Calculated properties

Calculations on nitrogen substituting for oxygen in Y6TeO12 (R-3) (site 18f at 0.04 0.18 0.89) with r²SCAN with HSE06 band edges yield a (+/0) thermodynamic transition level above the valence band edge of 1.10 eV, a (+/0) thermodynamic transition level below the conduction band edge of 3.65 eV, a (0/-) thermodynamic transition level above the valence band edge of 2.04 eV and a (0/-) thermodynamic transition level below the conduction band edge of 2.70 eV.

With r2SCAN, we obtain for BaHo2ZnO5 (Pnma) (remark: 4f levels left out) an E_hull of 0.0 meV per atom and a calculated density of 8.31 g/cm³.

Calculations on Sc4In2GaN7 (I4mm) with r2SCAN yield a volume per atom of 11.6 Å³ per atom.

Calculations on BaI4 (P-1) with r²SCAN+rVV10 yield a crystal binding energy relative to isolated atoms of 2.84 eV/atom, a calculated density of 5.03 g/cm³ and a spin-orbit-corrected formation energy per atom of -1.217 eV/atom.

Calculations on holes in SrAlSiN3 (P21) with HSE06 with spin–orbit coupling yield a Seebeck coefficient (1e+18 cm⁻³ doping, 900 K) of 672 μV/K, a Seebeck coefficient (1e+19 cm⁻³ doping, 900 K) of 475 μV/K, a Seebeck coefficient (1e+20 cm⁻³ doping, 900 K) of 281 μV/K and a Seebeck coefficient (1e+21 cm⁻³ doping, 900 K) of 118 μV/K.

With r2SCAN, we obtain for CrOSe (C2/m) a root-mean-square displacement of selenium atoms along a at 298 K of 0.074 Å, a b-axis RMS displacement of Se at 298 K of 0.079 Å and an rms displacement of Se along c at 298 K of 0.099 Å.

Calculations on TiRuAuPt (Pmmm) (on the lattice of TiRuIrPt) with PBEsol yield an electronic density of states near the Fermi level (within about 0.2 eV) of 0.648 states/eV per atom, an average vF of 3.491 10⁵ m/s, a direction-averaged ωp of 4.370 eV and a (ρλ)_avg over directions of 10.82 10⁻¹⁶ Ω m².

With r²SCAN+rVV10, we obtain for TiZn4 (I4/m) (no spin) a calculated density of 7.10 g/cm³, a crystal binding energy relative to isolated atoms of 2.36 eV/atom and a N(EF) of 0.701 per eV per atom.